First-principles data

formula  space group  theory  K0 [GPa]
YMgGa4  P-6m2  r²SCAN  68
Pd2PtBi  Pmma  r²SCAN  149
Zr6N  P-31m  r2SCAN+rVV10  114
Na9RhSi6O18  R3  r2SCAN+rVV10  91
LiSrP  P63/mmc  r2SCAN+rVV10  49
La2CoSn2  C2/m  r²SCAN  49
RbSbF6  R-3  r²SCAN  18
TiAlSi  Cmcm  GGA-PBEsol  128
RuIn2  P4/mmm  r²SCAN  116
Os3Pd4  C2/m  r²SCAN  262
HfVB2  Amm2  r²SCAN  219
BaCuZnAl  R3m  r²SCAN  49
alpha-BeH2  Ibam  r2SCAN+D3, Reuss's bound, as under hydrostatic pressure  28
Ta6Mn5Co  Immm  r²SCAN  248
Ca3Mg7Al2  R-3m  r²SCAN  36